[HSE] ZnInGaSe2STe (space group #1) (remark: doubtful: it includes the strain energy of another functional's geometry): E_mix (ref. ZnInGaSe3Te and ZnInGaS3Te, both P1) = 1.929 meV/atom